Computed values

- monoclinic Ag3MnO4 (C2/c, no. 15): r2SCAN+U shifted to the HSE06 gap long-wavelength limit of the optical refractive index n_∞ 2.59, electronic dielectric constant 6.73, 589 nm refractive index 2.91, zero-frequency electronic birefringence Δn(0) 0.113, birefringence at 589 nm 0.229, direct optical absorption onset E_onset at 1 μm⁻¹ 1.61 eV
- NbCrPd6 (P4/mmm): r2SCAN meta-GGA average QTAIM atomic volume of Nb 12.5 Å3, average QTAIM atomic volume of Cr 11.3 Å3, average QTAIM atomic volume of Pd 16.2 Å3
- orthorhombic WNi6Sb (Pmm2, no. 25): r2SCAN meta-GGA (remark: metallic, and in good metals electrons carry most of the heat) ratio of bulk modulus to shear modulus 2.81, longitudinal elastic wave velocity (v_l) 5.41 km/s, shear sound velocity 2.66 km/s, mean sound velocity v_m 2.99 km/s, θ_Debye 388 K, glass limit of κ_lat 1.1 W/(m·K)
- tetragonal CrPd6Te (P4/mmm, no. 123): r2SCAN meta-GGA abs(m_spin) on Cr (SOC) 3.40 μB